| Formula | Space group | Theory | Result |
|---|---|---|---|
| BiLaO4 | P2_1/c, no. 14 | r2SCAN | abs(C_Q) for Bi 117 MHz; highest ν_NQR(Bi) 19.3 MHz |
| MgSbO2Br | P2_1/m, no. 11 | r2SCAN+rVV10 | abs(C_Q) for Sb 380 MHz; highest ν_NQR(Sb) 113 MHz; zz component of the Br electric-field-gradient tensor in its principal axis system 13.9 ×10²¹ V/m²; asymmetry parameter of the electric field gradient at Br 0.05; abs(C_Q) for Br 104 MHz; highest ν_NQR(Br) 52.0 MHz |
| AuScGe | Pnma, no. 62 | r2SCAN | abs(C_Q) for Ge 40.4 MHz; highest ν_NQR(Ge) 6.66 MHz |
| MnInIBr2 | P21/m | r2SCAN+U+rVV10 | abs(C_Q) for In 51.9 MHz; highest ν_NQR(In) 8.24 MHz; zz component of the I electric-field-gradient tensor in its principal axis system 17.2 ×10²¹ V/m²; asymmetry parameter of the electric field gradient at I 0.24; abs(C_Q) for I 287 MHz; highest ν_NQR(I) 85.0 MHz |
| RhRb2Br2Cl4 | I4/mmm, no. 139 | r2SCAN+rVV10 | abs(C_Q) for Cl 39.9 MHz; highest ν_NQR(Cl) 20.0 MHz |
| Bi2Ta6O19 | P63/mcm | r2SCAN | abs(C_Q) for Ta 2008 MHz; highest ν_NQR(Ta) 425 MHz |
| SrAlP2O8 | P-3m1, no. 164 | r2SCAN | abs(C_Q) for Al 0.273 MHz; highest ν_NQR(Al) 0.082 MHz; zz component of the P electric-field-gradient tensor in its principal axis system -1.45 ×10²¹ V/m²; asymmetry parameter of the electric field gradient at P 0.00 |
| MoBiS | C2/m, no. 12 | r2SCAN+rVV10 | abs(C_Q) for Mo 2.07 MHz; highest ν_NQR(Mo) 0.615 MHz; zz component of the S electric-field-gradient tensor in its principal axis system -3.68 ×10²¹ V/m²; asymmetry parameter of the electric field gradient at S 0.08; abs(C_Q) for S 6.17 MHz; highest ν_NQR(S) 3.09 MHz |
| GaBiSe | P3m1, no. 156 | r2SCAN+rVV10 | abs(C_Q) for Ga 27.4 MHz; highest ν_NQR(Ga) 13.7 MHz; zz component of the Se electric-field-gradient tensor in its principal axis system -3.26 ×10²¹ V/m²; asymmetry parameter of the electric field gradient at Se 0.00 |
| K2Be(C2O4)2 (potassium beryllium oxalate) | Pnma, no. 62 | r2SCAN | abs(C_Q) for Be 0.321 MHz; highest ν_NQR(Be) 0.161 MHz |
| K2CoCl2F2 | C2/m | r2SCAN+U | abs(C_Q) for Co 103 MHz; highest ν_NQR(Co) 21.7 MHz; zz component of the Cl electric-field-gradient tensor in its principal axis system -5.04 ×10²¹ V/m²; asymmetry parameter of the electric field gradient at Cl 0.61; abs(C_Q) for Cl 9.95 MHz; highest ν_NQR(Cl) 5.28 MHz |
| Ti2HfAs | Cmcm, no. 63 | r2SCAN | abs(C_Q) for Ti 11.0 MHz; highest ν_NQR(Ti) 2.28 MHz; zz component of the As electric-field-gradient tensor in its principal axis system 2.40 ×10²¹ V/m²; asymmetry parameter of the electric field gradient at As 0.90; abs(C_Q) for As 18.1 MHz; highest ν_NQR(As) 10.2 MHz |
| Zn2Pt3Ni | P4/mmm, no. 123 | r2SCAN | abs(C_Q) for Zn 0.240 MHz; highest ν_NQR(Zn) 0.072 MHz |
| ordered Mg0.5Zn0.5O | R-3m, no. 166 | r2SCAN | abs(C_Q) for Zn 1.08 MHz; highest ν_NQR(Zn) 0.323 MHz; zz component of the O electric-field-gradient tensor in its principal axis system -0.041 ×10²¹ V/m²; asymmetry parameter of the electric field gradient at O 0.00; abs(C_Q) for O 0.025 MHz; highest ν_NQR(O) 0.008 MHz |
| ULa2Rb2S6 | C2/m, no. 12 | r2SCAN+rVV10 | abs(C_Q) for La 41.5 MHz; highest ν_NQR(La) 8.90 MHz |
| CoSr4SbO8 | Cmmm, no. 65 | r2SCAN+U | abs(C_Q) for Sb 3.13 MHz; highest ν_NQR(Sb) 0.851 MHz |
| CoNiTe4 | P2/m, no. 10 | r2SCAN+rVV10 | abs(C_Q) for Co 22.7 MHz; highest ν_NQR(Co) 4.86 MHz |
| Sc2Rh5InSi2 | P4/mbm | r2SCAN | abs(C_Q) for In 40.9 MHz; highest ν_NQR(In) 6.81 MHz; zz component of the Si electric-field-gradient tensor in its principal axis system -2.11 ×10²¹ V/m²; asymmetry parameter of the electric field gradient at Si 0.39 |
| Sn2Pd5LaCa | P4/mmm, no. 123 | r2SCAN | abs(C_Q) for La 14.7 MHz; highest ν_NQR(La) 3.15 MHz; zz component of the Sn electric-field-gradient tensor in its principal axis system 8.36 ×10²¹ V/m²; asymmetry parameter of the electric field gradient at Sn 0.00 |
| Al3CrCa2 | P6_3/mmc, no. 194 | r2SCAN | abs(C_Q) for Cr 3.20 MHz; highest ν_NQR(Cr) 1.73 MHz; zz component of the Al electric-field-gradient tensor in its principal axis system -1.86 ×10²¹ V/m²; abs(C_Q) for Al 6.60 MHz; highest ν_NQR(Al) 1.96 MHz |
| Cu2BaSb2 | I4/mmm, no. 139 | r2SCAN | abs(C_Q) for Cu 3.39 MHz; highest ν_NQR(Cu) 1.70 MHz; zz component of the Sb electric-field-gradient tensor in its principal axis system 27.1 ×10²¹ V/m²; asymmetry parameter of the electric field gradient at Sb 0.00; abs(C_Q) for Sb 356 MHz; highest ν_NQR(Sb) 107 MHz |
| Al3Cu6Sr2 | R-3c, no. 167 | r2SCAN | abs(C_Q) for Cu 22.0 MHz; highest ν_NQR(Cu) 11.6 MHz; zz component of the Al electric-field-gradient tensor in its principal axis system 1.63 ×10²¹ V/m²; asymmetry parameter of the electric field gradient at Al 0.62; abs(C_Q) for Al 5.79 MHz; highest ν_NQR(Al) 1.63 MHz |
| UCsBS4 | P2_1/m, no. 11 | r2SCAN | abs(C_Q) for B 0.228 MHz; highest ν_NQR(B) 0.114 MHz |
| GaCoV | P-62m, no. 189 | r2SCAN | abs(C_Q) for Ga 32.1 MHz; highest ν_NQR(Ga) 16.1 MHz |